DFT results

We ran r²SCAN + SOC on stannite Cu2ZnGeSe4 (I-42m) (remark: The undoped crystal's own electrons and holes change the coefficient by 10 μV/K or more up to 10¹⁹ per cm³ at 300 K, up to 10²⁰ at 600 K and up to 10²⁰ at 900 K, and the second set's often at heavier doping and lower temperature too. Those values, of which some even have their sign reversed, hang on the gap, and on giving electrons and holes the same relaxation time. r2SCAN usually makes a gap too narrow. HSE06 gives these bands a gap of 0.73 eV) and found that its undoped electrical conductivity over relaxation time along the a axis at 300 K is 0.25 ×10¹⁸ per Ω m s, its undoped electrical conductivity over relaxation time along the a axis at 600 K is 1.1 ×10¹⁸ per Ω m s, its undoped electrical conductivity over relaxation time along the a axis at 900 K is 3.0 ×10¹⁸ per Ω m s, its undoped conductivity σ along lattice vector c divided by scattering time τ at 300 K is 0.19 ×10¹⁸ per Ω m s, its undoped conductivity σ along lattice vector c divided by scattering time τ at 600 K is 0.93 ×10¹⁸ per Ω m s and its undoped conductivity σ along lattice vector c divided by scattering time τ at 900 K is 2.5 ×10¹⁸ per Ω m s.

We ran r²SCAN+U+rVV10 on MnTl2TeO6 (P-31c, #163) and found that its effective mass of holes in the a–b plane is 0.43 m₀ and its effective mass of holes in the c direction is 0.49 m₀.